B82-Zr2Al (space group P63/mmc) by r2SCAN meta-GGA => mean phonon frequency ⟨ω⟩ for Zr atoms 143 cm⁻¹, mean phonon frequency ⟨ω⟩ for Al atoms 261 cm⁻¹
Ge₈Se₇S (space group P1̄) by r2SCAN+rVV10 => electron band mass 0.27 m_0
ZrGeO4 (space group I41/a), Zr 3d core level, reference: zirconium, in space group 194 by r2SCAN meta-GGA => binding energy E_B (E_VBM = 0) 179.97 eV, core-level ΔE_b 1.17 eV, initial-state shift -0.94 eV, relaxation contribution to the binding energy shift 2.11 eV
(011) V₃KTe₃ surface (space group P1̄) by r2SCAN+rVV10 => surface energy per unit area 0.29 J/m2
C-type Sc₂O₃, N_O–Hᵢ center by r2SCAN meta-GGA => transition level (3+/0) above E_v 0.56 eV, transition level (0/2−) above E_v 3.82 eV
ScSbS₃ (space group P2₁/m) by r2SCAN meta-GGA => density 3.61 g/cm3, ΔE vs. competing phases 46 meV per atom, energy of cohesion 4.29 eV/atom
Al2TeSe2 (space group I41md), Se vacancy, in the growth that favours it most by r2SCAN+rVV10 with HSE06 band edges => formation energy with the Fermi level at midgap 1.74 eV
Pd₅Sb₂Se₂ (space group C2/m) by r2SCAN meta-GGA => first-neighbor distance r(Pd–Se) 2.54 Å, first-neighbor distance r(Pd–Sb) 2.70 Å
TiAg₂BaF₈ (space group P2/m), -1.5% (100) biaxial strain by r2SCAN+rVV10 => elastic strain energy 2.205 meV per atom, ⟨σ_∥⟩ (tension positive) -1.573 GPa
AgPd (space group I4₁/amd) by r2SCAN meta-GGA => mean atoms-in-molecules (AIM) basin volume for Pd 16.4 Å³, mean atoms-in-molecules (AIM) basin volume for Ag 15.6 Å³
breyite (CaSiO₃), Sr_Ca (site 1 of 3), substitution level 1/6 by SevenNet-0 (machine-learned potential) => ΔE_sub 0.17 eV
CoNb₄Zr (space group P4/mmm) by HSE06 hybrid DFT => volume 17.2 Å³/atom
1T-HfTe₂ (space group P3̄m1), at T = 600 K by r2SCAN+rVV10 => median speed of the phonons responsible for heat conduction along the easiest heat-flow direction 1.4 km s⁻¹, median τ of heat-carrying phonons along the κ_max direction 11 ps
AlPt₂Pd₃ (space group Cmmm) by r2SCAN meta-GGA => total DOS at the Fermi energy calculated with SOC 0.74 per eV per atom
TaBa₂O₅ (space group Pnma) by HSE06 hybrid DFT => magnitude of the largest O magnetic moment within atomic spheres 0.65 Bohr magnetons
AlIrNiHf (space group F4̄3m) by r2SCAN meta-GGA => 400–700 nm absorption cross section per volume of a sphere in water in the small-particle limit 12 μm²/μm³, 700–1350 nm absorption cross section per volume of a sphere in water in the small-particle limit 7.2 μm²/μm³